Computed values

At the DFT-r2SCAN level, Cr1 Mo2 W6 (Fmmm) shows an average Bader volume per W atom of 16.3 Å^3, an average Bader volume per Mo atom of 14.8 Å^3 and an average Bader volume per Cr atom of 11.2 Å^3.
At the DFT-r2SCAN level, PaIr3 (Pm-3m) shows an average Bader volume per Pa atom of 15.9 Å^3 and an average Bader volume per Ir atom of 17.1 Å^3.
According to DFT-r2SCAN, Ba1 Co1 Cu2 Se4 (Ama2) has an average Bader volume per Ba atom of 27.5 Å^3, an average Bader volume per Cu atom of 14.4 Å^3, an average Bader volume per Co atom of 13.8 Å^3 and an average Bader volume per Se atom of 31.2 Å^3.
At the DFT-r2SCAN level, Au1 Ca2 Pt1 (Fm$\bar{3}$m) shows an average Bader volume per Ca atom of 13.1 Å^3, an average Bader volume per Pt atom of 32.1 Å^3 and an average Bader volume per Au atom of 30.1 Å^3.
At the DFT-r2SCAN level, Pd1 Ta2 (Fmmm) shows an average Bader volume per Ta atom of 16.2 Å^3 and an average Bader volume per Pd atom of 17.8 Å^3.
At the DFT-r2SCAN level, Ba1 Mg9 Zn2 (I4$_1$/amd) shows an average Bader volume per Ba atom of 31.6 Å^3, an average Bader volume per Mg atom of 15.7 Å^3 and an average Bader volume per Zn atom of 55.3 Å^3.
At the DFT-r2SCAN level, Al3 Ir2 Pd1 (P4/mmm) shows an average Bader volume per Ir atom of 23.5 Å^3, an average Bader volume per Pd atom of 20.8 Å^3 and an average Bader volume per Al atom of 4.9 Å^3.
At the DFT-r2SCAN level, Al1 Ca1 Cu2 Zn1 (Imm2) shows an average Bader volume per Ca atom of 13.8 Å^3, an average Bader volume per Cu atom of 19.6 Å^3, an average Bader volume per Zn atom of 21.5 Å^3 and an average Bader volume per Al atom of 12.7 Å^3.